DFT results

DFT-r2SCAN run on orthorhombic Hf4InGaN2 (space group Pmmn) finished: magnetic moment = 0.00 μB/formula unit
r²SCAN+U run on monoclinic Na3Mg2MoO6 (space group C2/m) finished: magnetic moment = 0.00 μB/formula unit
r²SCAN+rVV10 run on Cu4HfTe4 (space group P-43m) finished: magnetic moment = 0.00 μB/formula unit
r²SCAN+rVV10 run on orthorhombic Cs2Ag2SnTe4 (space group Ibam) finished: magnetic moment = 0.00 μB/formula unit
r²SCAN+rVV10 run on orthorhombic Al2SnO5 (space group Cmcm) finished: magnetic moment = 0.00 μB/formula unit
r²SCAN+rVV10 run on tetragonal La2MgSb4 (space group P-4m2) finished: magnetic moment = 0.00 μB/formula unit
DFT-r2SCAN run on cubic PaN2 (space group Fm-3m) finished: magnetic moment = 0.74 μB/formula unit
HSE06+D3 run on As2Te3 (space group P21/c) finished: magnetic moment = 0.00 μB/formula unit